AlAu₄Sc₂La [R-3m]; r2SCAN; interband ε2 (0.5 eV) 71; interband ε2 (0.75 eV) 52; interband ε2 (1 eV) 50; interband ε2 (1.25 eV) 48; interband ε2 (1.5 eV) 31; interband ε2 (2 eV) 12
RuSmGe [P4/nmm]; r2SCAN; interband ε2 (3 eV) 8.7; interband ε2 (5 eV) 10
Hf4GaSnC2 [P-6m2]; r2SCAN; interband ε2 (0.5 eV) 32; interband ε2 (0.75 eV) 27; interband ε2 (1 eV) 27; interband ε2 (1.25 eV) 26; interband ε2 (1.5 eV) 24; interband ε2 (2 eV) 17
BaRhGe3 [I4mm]; r2SCAN; interband ε2 (0.5 eV) 73; interband ε2 (0.75 eV) 56; interband ε2 (1 eV) 43; interband ε2 (1.25 eV) 42; interband ε2 (1.5 eV) 21; interband ε2 (2 eV) 10